According to r2SCAN+rVV10, Ag3AsO4 [I-42m] has a magnetic moment of 0.00 μB per formula unit. At the r2SCAN+rVV10 level, Sr2Zn4Mn2As2Te5 [I-4m2] shows a magnetic moment of 0.00 μB per formula unit. At the r²SCAN level, Li₁₁Sr₂Ga₆ [R3̄m, No. 166] shows a magnetic moment of 1.69 μB per formula unit. According to HSE, Ga₂Al₄O₉ [C2/m, No. 12] has a magnetic moment of 0.00 μB per formula unit.